CrRu5Al4 in P4/mmm, tetragonal / PBEsol+DMFT / Sommerfeld coefficient γ 31.11 mJ/(mol K²)
Ti4B2SnPb in P2/m, monoclinic / PBEsol+DMFT / Sommerfeld coefficient γ 5.776 mJ/(mol K²)
WMoSiGe3 in Cm, monoclinic / PBEsol+DMFT / Sommerfeld coefficient γ 2.244 mJ/(mol K²)
ZrNiAu in I4mm, tetragonal / r2SCAN, harmonic / r2SCAN first phonon gap ω_top/ω_bottom (no gap = 1) 1.05 / zero-point energy E_ZP from r2SCAN phonons 24.7 meV/atom / r2SCAN vibrational entropy at 298 K 116.1 J/(mol K)